tetragonal ScCr2B2 in I4/mmm by r²SCAN -> energy above hull 120 meV/atom, cohesive energy 5.10 eV/atom, states at Fermi level 0.21 per eV per atom, unenhanced Sommerfeld coefficient 2.45 mJ/(mol K²), density 5.33 g/cm³
tetragonal TiNi4Al5 in P4/mmm by r²SCAN -> energy above hull 11 meV/atom, cohesive energy 4.76 eV/atom, states at Fermi level 0.48 per eV per atom, unenhanced Sommerfeld coefficient 11.3 mJ/(mol K²), density 5.51 g/cm³